BiTi11N11 [P4/nmm] / hybrid DFT (HSE06) / bulk modulus in HSE06: 145 GPa / shear modulus in HSE06: 103 GPa / Young's modulus in HSE06: 250 GPa
DyAlO3 [Pnma], electrons / r²SCAN + SOC / Seebeck coefficient at 600 K (doping 1e+18 per cm³): -690 μV/K / Seebeck coefficient at 600 K (doping 1e+19 per cm³): -492 μV/K / Seebeck coefficient at 600 K (doping 1e+20 per cm³): -295 μV/K / Seebeck coefficient at 600 K (doping 1e+21 per cm³): -118 μV/K
SmVO4 [I41/a] / DFT (r2SCAN) / rms displacement along one axis at 298 K (Sm): 0.067 Å / rms displacement along one axis at 298 K (V): 0.064 Å / rms displacement along one axis at 298 K (O): 0.085 Å
P4/nmm Ba2OTe(001) on Immm RbO(011) / r²SCAN+rVV10 with HSE06 band edges / valence offset (film less substrate): -1.24 eV / conduction offset (film less substrate): -2.32 eV
CsTl2AgI4 [Cmcm] / r²SCAN+rVV10 / field gradient Vzz (Ag): -0.41 ×10²¹ V/m² / field gradient's asymmetry (Ag): 0.62
fcc Al (111)/wurtzite-derived Mg2PN3 (100) junction, fit 2 / r²SCAN+rVV10 / shortest distance across: 2.04 Å / interface dipole: 2.70 eV
BaYbPBr [R3m] / hybrid DFT (HSE06) / computed band gap: 0.97 eV
FeMg6Ge2 [P-62m] / DFT (PBEsol) / volume: 18.3 Å³/atom
La2CrIr3P4 [P-4m2] / MACE-MPA-0 (machine-learned potential) / formation energy: -1.00 eV/atom
Nb2VSe2S4 [P3m1] / hybrid DFT (HSE06) / computed band gap: 0.00 eV
Ag2MnGaSe4 [I-4] / r²SCAN+rVV10 / bulk modulus: 58 GPa
Ti2NbRh3 [P4/mmm] / DFT (r2SCAN) / formation energy: -0.69 eV/atom
V3AuC [Pm-3m] / DFT (r2SCAN) / bulk modulus: 193 GPa
SrMnIrGe2 [I-4m2] / DFT (r2SCAN) / shear modulus: 53.9 GPa / Young's modulus: 132 GPa / Poisson ratio: 0.23 / density: 8.31 g/cm³ / hydrostatic bulk modulus: 80.2 GPa / universal anisotropy index: 0.30
4H-SiC, Mn interstitial defect, under the most favorable growth conditions for the defect / r²SCAN with HSE06 band edges (remark: further charges may be stable) / formation energy with Fermi level in mid gap: 5.30 eV
TlBaF5 [P212121] / G0W0 with the Bethe-Salpeter equation (from r²SCAN) / computed optical gap by G0W0 and the Bethe-Salpeter equation: 4.82 eV / energy of the lowest direct exciton by G0W0 and the Bethe-Salpeter equation: 4.82 eV / computed binding energy of the exciton that the optical gap counts: 0.77 eV
KBiW2O8 [C2/c] / DFT (r2SCAN) / elastic constant (C44): 42.7 GPa / elastic constant (C55): 47.8 GPa / elastic constant (C66): 24.4 GPa / elastic constant (C15): -1.9 GPa / elastic constant (C25): 14.7 GPa / elastic constant (C35): 20.3 GPa
InTiF5 [Immm], positive charge carriers (holes) / r²SCAN+U + SOC / Seebeck coefficient at 900 K (doping 1e+18 per cm³): 715 μV/K / Seebeck coefficient at 900 K (doping 1e+19 per cm³): 517 μV/K / Seebeck coefficient at 900 K (doping 1e+20 per cm³): 320 μV/K / Seebeck coefficient at 900 K (doping 1e+21 per cm³): 133 μV/K
Pd3TeS3Se2 [Cm], lattice parameters set to Pt3TeS3Se2 values / PBEsol+DMFT / largest lasting moment of a d shell in the paramagnet: 0.039 μB / largest instantaneous moment of a d shell: 0.982 μB / mass enhancement of the quasiparticles: 1.033
Ba2ScGaS5 [Cmc21], temp. 300 K / r²SCAN+rVV10 / lattice thermal conductivity (a): 4.8 W/(m K) / lattice thermal conductivity (b): 1.4 W/(m K) / lattice thermal conductivity (c): 2.1 W/(m K)
Mg3Ir2Al [Fd-3m] / DFT (r2SCAN) / bulk modulus: 116 GPa
bulk 2H-MoS2, migration of the Ti interstitial, q=+2, unpaired electrons: 2 / DFT (r2SCAN) (remark: r2SCAN's barrier changed by -0.16 eV from the smaller supercell to the larger, so it may not be converged in the cell's size; this method missed its lab check) / migration barrier (within the (0 0 1) plane): 1.10 eV
ZnBeGe2N4 [I-4], positive charge carriers (holes) / HSE06 + SOC / Seebeck coefficient at 900 K (doping 1e+18 per cm³): 780 μV/K / Seebeck coefficient at 900 K (doping 1e+19 per cm³): 582 μV/K / Seebeck coefficient at 900 K (doping 1e+20 per cm³): 386 μV/K / Seebeck coefficient at 900 K (doping 1e+21 per cm³): 205 μV/K
Ba3RhO5 [Immm] / DFT (r2SCAN) / density: 6.62 g/cm³ / energy above competing phases: 24 meV/atom / cohesive energy: 5.14 eV/atom / states at Fermi level: 0.26 per eV per atom